Compound & Symmetry & Case & Method & Remark & Result \\
\hline
CuInGeSe₄ & I4̄, tetragonal & Cu vacancy (V(Cu)) & DD-RSH-CAM & - & (0/-) acceptor level above the valence band 0.07 eV; (0/-) acceptor level below the conduction band 2.12 eV \\
Ta₅RuPt₄ & P4/mmm, tetragonal & - & r2SCAN meta-GGA & - & Drude plasma frequency 5.65 eV; Fermi-surface rms average of vF 5.47 ×10⁵ m/s; resistivity–mean free path product (ρλ) 9.08 ×10⁻¹⁶ Ω m²; minimum plasma frequency 3.81 eV; maximum Drude plasma frequency 6.37 eV; ρλ product along the best axis 7.11 ×10⁻¹⁶ Ω m² \\
ZrTiSnS₆ & - & Br replacing S (Br(S)) (site 1 of 2) in a sheet, substituted fraction x = 1/24 & TM & doubtful: it includes the strain energy of another functional's geometry & substitution energy E_sub -0.6 eV \\
GaRhF6 & R-3 & - & r2SCAN meta-GGA & - & Fröhlich α (electrons) 4.07; electron polaron binding energy 267 meV; polaron effective mass m*p (electron) 7.9 m_0; hole Fröhlich parameter αh 6.44; mean energy of the longitudinal polar phonons 62 meV \\
Ca₂Ag₃Zn₄In & P4̄m2, tetragonal & - & r2SCAN meta-GGA & - & average volume per atom 21 Å³/atom \\
C₁₀H₁₁BrN₄ & P1̄, triclinic & - & r2SCAN+rVV10 & - & average volume per atom 10 Å³/atom \\
KBSe₃ & Cc, monoclinic & - & r2SCAN+rVV10 & - & electron density-of-states effective mass 3.5 m_0; effective density of states at the conduction band edge at 300 K 1.6e+20 per cm³; CB1–CB2 separation 0.00 eV; effective mass (holes) 1.1 m_0; hole DOS mass mdh 1.7 m_0; VB effective density of states at 300 K 5.6e+19 per cm³ \\
CsNaZn₂P₂ & P3̄m1, trigonal & - & HSE06 hybrid DFT & - & calculated band gap 1.3 eV \\
Pd₈PtZn₂ & C2/m, monoclinic & - & r2SCAN meta-GGA & - & ρλ along the worst axis 15.5 ×10⁻¹⁶ Ω m² \\
La2FeRhO6 & P21/c & start: r²SCAN & spin-polarised G₀W₀@r2SCAN (with r2SCAN+U's spin-orbit coupling added) & - & fundamental gap from one-shot GW on top of r2SCAN with SOC included 1.92 eV; energy separation between spin-up and spin-down conduction band minima from single-shot GW on r2SCAN with SOC 0.00 eV; E(lowest empty d) − E_CBM (G₀W₀/r²SCAN + SOC) 0.00 eV \\
AgAuGa₂O₄ & P6̄m2, hexagonal & - & HSE06 hybrid DFT & - & calculated Eg (direct) 2.69 eV; calculated E_gap with SO coupling 0.70 eV; calculated Eg^dir (with SOC) 2.48 eV \\
CrFe6Ge & P4/mmm & - & r2SCAN meta-GGA & - & Cr 3d projected DOS at the Fermi level (states/eV per Cr atom) 0.85; Fe 3d projected DOS at the Fermi level (states/eV per Fe atom) 0.91; Ge 4s projected DOS at the Fermi level (states/eV per Ge atom) 0.043; Ge 4p projected DOS at the Fermi level (states/eV per Ge atom) 0.18 \\
Bi₃Te₂Se & P3̄m1, trigonal & - & r2SCAN+rVV10 & - & imaginary part of the interband dielectric function at 0.5 eV 20; imaginary part of the interband dielectric function at 0.75 eV 24; imaginary part of the interband dielectric function at 1 eV 20; imaginary part of the interband dielectric function at 1.25 eV 20; imaginary part of the interband dielectric function at 1.5 eV 25; imaginary part of the interband dielectric function at 2 eV 40 \\
Cs₃ZnF₆ & C2/m, monoclinic & - & r2SCAN meta-GGA & - & average spin moment per Zn atom including induced moments 1 μB \\
Ba2InO3I & P4/nmm & - & r2SCAN+rVV10 & - & mn* parallel to the (001) plane 0.32 m_0; electron effective mass me* along the c direction 0.64 m_0 \\
CaY₃Se₄ & Cmmm, orthorhombic & - & r2SCAN meta-GGA & - & reflectance at 450 nm 6 %; reflectance at 550 nm 34 %; reflectance at 633 nm 63 %; reflectance at 650 nm 66 % \\
Ni₆CoMn₈O₂₃F & P1, triclinic & - & r2SCAN meta-GGA & - & largest atomic magnetic moment 2.41 μB; magnetization 0.19 T; magnetic energy difference ΔE = E_other − EFM (lowest-energy other order) -95 meV per magnetic atom \\
Cr₂RhN & R3m, rhombohedral & - & r2SCAN meta-GGA & - & Fermi-level density of states 0.56 per eV per atom \\
CuBSe₂ & C2/m, monoclinic & Bi replacing Se (Bi(Se)) (4-fold site), substituted fraction x = 1/16 & HSE06 hybrid DFT & - & DOS within ~0.4 eV of EF 0.209 states/eV per atom \\
K2AgSbBr6 & P21/c & - & r2SCAN+rVV10 & - & average volume per atom 31 Å³/atom \\
C15 TaCr₂ & - & for T = 300 K & r2SCAN meta-GGA & - & 100 × F_cubic/F_harmonic at classical thermal displacements 8; four-phonon share of heat-carrying phonon scattering in per cent 2; percentage contribution of tunneling to thermal conductivity 1 \\
BaIn₂(P₂O₇)₂ (010) surface & C2/c, monoclinic & a half layer of O termination above a half layer of Ba, 2 P, a half layer of O and 2 O & r2SCAN meta-GGA & - & calculated energy gap at the surface 3.58 eV \\
AlWO₄ (111) surface & Cmmm, orthorhombic & 2 O termination above AlW & r2SCAN+U & - & isotropic surface stress f (tensile positive) 2.1 N/m \\
Ga₂Al₃Sb₅ & R3m, rhombohedral & - & r2SCAN meta-GGA & - & lowest Γ-point phonon frequency excluding acoustic modes (imaginary reported as negative) 36.98 cm-1; average κL at 300 K 34.98 W/m·K; 300 K lattice thermal conductivity (LTC) transverse to the c axis 38.89 W/m·K; c-axis κ_lat at 300 K 27.17 W/m·K; isotopically pure lattice thermal conductivity κ_pure at 300 K, averaged over x, y and z 35.76 W/m·K \\
Mg₂NiIn₂ & I4₁/amd, tetragonal & - & r2SCAN meta-GGA & - & mean ε2 over 800–2500 nm (interband only, no Drude term) 33 \\
Ni₂IrZn₃ & P3̄m1, trigonal & - & r2SCAN meta-GGA & - & shear modulus 70.9 GPa; tensile modulus 189 GPa; negative ratio of transverse to axial strain 0.33; ρ 11.4 g/cm³; bulk modulus under hydrostatic loading 189 GPa; universal elastic anisotropy (AU) 1.9 \\
Be₂SnSiP₄ & I4̄, tetragonal & CB electrons & HSE06 with spin–orbit coupling & - & (PF/τ)_max (300 K) 10 ×10¹⁰ W/(m K² s); (PF/τ)_max (600 K) 31 ×10¹⁰ W/(m K² s); (PF/τ)_max (900 K) 60 ×10¹⁰ W/(m K² s) \\
α-quartz silicon(IV) oxide & - & H interstitial migration, q=-1 & RPA+ on r2SCAN's orbitals & this method missed its lab check & E_mig for diffusion along [0 0 1] 0.33 eV \\
K₃Th₂NpN₆ & C2/m, monoclinic & - & r2SCAN meta-GGA & - & energy of cohesion 5.06 eV per atom; ρ 6.84 g/cm³; formation energy E_f calculated with spin–orbit coupling (SOC) -1.126 eV per atom \\
Ni₃Sb₂Te₂ & Cm, monoclinic & - & r2SCAN+rVV10 & - & ρ 8.21 g/cm³; formation energy ΔEcp relative to the most competing phases 57 meV/atom; energy of cohesion 3.84 eV per atom; Fermi-level density of states 0.47 per eV per atom \\
Mg₃Rh₄Zn & R3̄m, rhombohedral & - & r2SCAN meta-GGA & - & occupation n_4d per Rh atom 8.8; Rh 4d-band center vs. EF (occupied states) -1.78 eV; occupation n_3d per Zn atom 10; Zn 3d-band center vs. EF (occupied states) -6.57 eV \\
Y₄CuO₇ & C2/m, monoclinic & - & r2SCAN meta-GGA & - & average Bader volume per Y atom 12.4 Å³; average Bader volume per Cu atom 11.4 Å³; average Bader volume per O atom 13.4 Å³ \\